Calculated properties

Q: What does r2SCAN+U give for Ba2NiPaO6 (space group Fm-3m)?
A: The E_above_hull is 20 meV atom⁻¹, the DOS at EF is 0.18 per eV per atom, the bare linear specific-heat coefficient γb is 4.3 mJ/(mol K²), the density is 7.56 g/cm³ and the formation energy with SOC is -2.975 eV atom⁻¹.

Task: estimate the PBEsol+DMFT result for RuGe (space group P6/mmm).
Answer: γ 8.212 mJ/(mol K²)

Task: estimate the PBEsol+DMFT result for Zr2Ru3IrSi3 (space group Amm2, orthorhombic).
Answer: γ 12.006 mJ/(mol K²)

Q: What does r2SCAN+rVV10 give for ZnTe (space group P6_422, hexagonal)?
A: The CV at 50 K is 22.6 J/(mol K), the CV at 100 K is 38.4 J/(mol K), the CV at 200 K is 46.4 J/(mol K), the CV at 298 K is 48.2 J/(mol K), the CV at 600 K is 49.4 J/(mol K) and the CV at 1000 K is 49.8 J/(mol K).
Experiment gives ZnTe (cubic, F-43m) a heat capacity of 51 J/(mol K) (300 K).

Q: What does r²SCAN give for Ca2Pd4SnSb3 (space group P-4m2, tetragonal)?
A: The E_above_hull is 44 meV atom⁻¹, the cohesive energy (E_coh) is 3.90 eV atom⁻¹, the DOS at EF is 0.50 per eV per atom, the bare linear specific-heat coefficient γb is 11.7 mJ/(mol K²), the density is 7.34 g/cm³ and the formation energy with SOC is -0.747 eV atom⁻¹.

Task: estimate the r2SCAN+rVV10 result for BaCuAl (space group P4/nmm, tetragonal).
Answer: E_above_hull 56 meV atom⁻¹, cohesive energy (E_coh) 3.55 eV atom⁻¹, DOS at EF 0.59 per eV per atom, bare linear specific-heat coefficient γb 4.17 mJ/(mol K²) and density 4.39 g/cm³

Q: What does r²SCAN give for Zr2Si (space group I4/mcm, tetragonal)?
A: The lowest ω_opt(Γ) (< 0 if imaginary) is 151.5 1/cm, the mean linear thermal expansivity at room temperature is 6.906 10⁻⁶/K, the α⊥c(300 K) is 5.069 10⁻⁶/K, the c-axis coefficient of thermal expansion (CTE) at room temperature is 10.58 10⁻⁶/K, the macroscopic Grüneisen parameter at room temperature is 1.384 and the constant-pressure heat capacity (Cp) at room temperature is 69.69 J/(mol K).

Task: estimate the r²SCAN result for TaFe4Zn (space group F-43m, cubic).
Answer: E_above_hull 66 meV atom⁻¹, cohesive energy (E_coh) 4.68 eV atom⁻¹, DOS at EF 0.45 per eV per atom, bare linear specific-heat coefficient γb 6.36 mJ/(mol K²), density 10.22 g/cm³ and formation energy with SOC 0.004 eV atom⁻¹

Q: What does r2SCAN+U give for O3-NaCoO2 (space group R-3m)?
A: The CV at 50 K is 3.6 J/(mol K), the CV at 100 K is 19.6 J/(mol K), the CV at 200 K is 53.2 J/(mol K), the CV at 298 K is 72.4 J/(mol K), the CV at 600 K is 91.6 J/(mol K) and the CV at 1000 K is 96.8 J/(mol K).

Task: estimate the r2SCAN, quasi-harmonic to first order, at constant pressure, with the electrons' part, if any result for SrAu2F8 (space group I422, tetragonal).
Answer: r2SCAN-calculated heat capacity Cp at room temperature 236 J/(mol K)

Task: estimate the r²SCAN result for Sr2Rh4Sn3As (space group P-4m2, tetragonal).
Answer: E_above_hull 51 meV atom⁻¹, cohesive energy (E_coh) 4.49 eV atom⁻¹, DOS at EF 0.47 per eV per atom, bare linear specific-heat coefficient γb 11.2 mJ/(mol K²), density 7.88 g/cm³ and formation energy with SOC -0.684 eV atom⁻¹

Q: What does r2SCAN+rVV10 give for melt-quenched amorphous Sb–Te (46 at.% Sb and 54 at.% Te) (remark: a learned potential made the glass)?
A: The vibrational entropy at 300 K is 6.09 k_B per atom and the zero-point vibrational energy (ZPVE) is 16.8 meV atom⁻¹.

Q: What does r²SCAN give for Ca14Si19 (space group R-3c, rhombohedral)?
A: The E_above_hull is 3 meV atom⁻¹, the cohesive energy (E_coh) is 4.10 eV atom⁻¹, the DOS at EF is 0.22 per eV per atom, the bare linear specific-heat coefficient γb is 16.8 mJ/(mol K²) and the density is 2.46 g/cm³.

Task: estimate the r²SCAN result for Pt3Cu12Au (space group P4/mmm, tetragonal).
Answer: E_above_hull 0.0 meV atom⁻¹, cohesive energy (E_coh) 4.34 eV atom⁻¹, DOS at EF 0.29 per eV per atom, bare linear specific-heat coefficient γb 11.0 mJ/(mol K²), density 12.7 g/cm³ and formation energy with SOC -0.130 eV atom⁻¹

Q: What does r2SCAN, harmonic give for Cu2Cd3P10 (space group R3m)?
A: The high-to-low edge ratio of the lowest-lying vibrational band gap at the r2SCAN level (1 if no gap opens) is 1.1, the zero-point energy (ZPE) calculated with r2SCAN is 46.6 meV atom⁻¹ and the DFT (r2SCAN) vibrational entropy at T = 298 K is 408 J/(mol K).

Task: estimate the PBEsol+DMFT result for CoPt2Zn (space group P4mm, tetragonal) (fixed CoNi2Zn cell).
Answer: γ 22.472 mJ/(mol K²)

Task: estimate the r²SCAN result for CoV4S8 (space group P6_3/mmc, hexagonal).
Answer: E_above_hull 42 meV atom⁻¹, cohesive energy (E_coh) 4.64 eV atom⁻¹, DOS at EF 0.05 per eV per atom, bare linear specific-heat coefficient γb 1.6 mJ/(mol K²) and density 4.10 g/cm³

Q: What does r²SCAN give for ZrAuAl2 (space group Cmcm, orthorhombic)?
A: The E_above_hull is 50 meV atom⁻¹, the cohesive energy (E_coh) is 4.66 eV atom⁻¹, the DOS at EF is 0.58 per eV per atom, the bare linear specific-heat coefficient γb is 5.44 mJ/(mol K²), the density is 8.00 g/cm³ and the formation energy with SOC is -0.611 eV atom⁻¹.

Task: estimate the r²SCAN result for Hf8C3N2 (space group C2/m, monoclinic).
Answer: E_above_hull 19 meV atom⁻¹, cohesive energy (E_coh) 7.56 eV atom⁻¹, DOS at EF 0.37 per eV per atom, bare linear specific-heat coefficient γb 11.3 mJ/(mol K²), density 12.86 g/cm³ and formation energy with SOC -1.148 eV atom⁻¹

Task: estimate the r²SCAN result for Sc2MnCu3 (space group P6_3/mmc, hexagonal).
Answer: E_above_hull 40 meV atom⁻¹, cohesive energy (E_coh) 4.02 eV atom⁻¹, DOS at EF 0.68 per eV per atom, bare linear specific-heat coefficient γb 9.60 mJ/(mol K²) and density 6.02 g/cm³

Task: estimate the PBEsol+DMFT result for BaRuAs (space group P4/nmm, tetragonal).
Answer: γ 5.544 mJ/(mol K²)

Q: What does r2SCAN+rVV10, harmonic, at constant volume give for Al2CS (space group P-3m1, trigonal)?
A: The Cv (r2SCAN, harmonic, T = 298 K) is 72.0 J/(mol K).

Task: estimate the PBEsol+DMFT at 600 K with a fixed double counting, paramagnetic result for ε-CoSi (double counting: fixed, bands: pbesol, kelvin: 600).
Answer: theoretical paramagnetic-phase band gap from dynamical mean-field theory 0.0 eV, mass renormalisation factor within DMFT 1.30, γ_DMFT per f.u. 1.0 mJ/(mol K²), DMFT long-time local moment along one axis in the paramagnetic state, maximum over sites 0.10 μB and largest unscreened (instantaneous) local moment along one axis within DMFT 1.32 μB
When CoSi (P213) is measured, the Sommerfeld coefficient is 1.3 mJ/(mol K²).

Task: estimate the LDA result for A15 Nb3Pt (space group Pm-3n, cubic).
Answer: lowest ω_opt(Γ) (< 0 if imaginary) 65.07 1/cm, mean linear thermal expansivity at room temperature 6.351 10⁻⁶/K, macroscopic Grüneisen parameter at room temperature 1.867, constant-pressure heat capacity (Cp) at room temperature 99.16 J/(mol K) and entropy at 298.15 K 143.36 J/(mol K)